rhombohedral BaTiO3(11-20)/AgIn5Se8(001) interface | r²SCAN+rVV10 | work of separation 0.377 J/m² | shortest distance across 2.34 Å | interface dipole -0.315 eV
Xe(100)/BaAgP(10-10) interface | r²SCAN+rVV10 | work of separation 0.158 J/m² | shortest distance across 3.42 Å | interface dipole -0.546 eV
Sr3Ti2O7(001)/hexagonal MoS2(0001) interface, coincidence cell 2 | r²SCAN+rVV10 | work of separation 0.447 J/m² | shortest distance across 3.14 Å | interface dipole -0.705 eV
HoMg(100)/GeAsSe(001) interface | r²SCAN+rVV10 (remark: this method failed a lab check: work of separation) | work of separation 3.94 J/m²
Fdd2 Sr3As4(010) on I41/amd TiO2(112) | r²SCAN+rVV10 | work of separation 0.697 J/m² | shortest distance across 2.30 Å | interface dipole -1.83 eV
WSe2(0001)/rhombohedral MoS2(0001) interface | r²SCAN+rVV10 | work of separation 0.363 J/m² | shortest distance across 3.65 Å | interface dipole -0.125 eV
NiMnSb(100)/BP(110) interface | r²SCAN+rVV10 (remark: this method failed a lab check: work of separation) | work of separation 2.32 J/m²
SmSF(001)/NaCl(100) interface, coincidence cell 2 | r²SCAN+rVV10 | work of separation 0.229 J/m² | shortest distance across 3.01 Å | interface dipole 0.747 eV
Pnma PtSi(100) on C2/m Ni3Sn4(20-1) | r²SCAN+rVV10 | work of separation 2.64 J/m² | shortest distance across 2.16 Å | contact potential 0.63 eV
Cu15Si4(110)/RuSi(110) interface | r²SCAN+rVV10 (remark: this method failed a lab check: work of separation) | work of separation 3.54 J/m²
V3Ge(100)/AgYTe2(100) interface | r²SCAN+rVV10 (remark: this method failed a lab check: work of separation) | work of separation 1.73 J/m²
ZrSiO4(110)/PrOBr(001) interface | r²SCAN+rVV10 | work of separation 0.19 J/m² | shortest distance across 3.14 Å | interface dipole 0.05 eV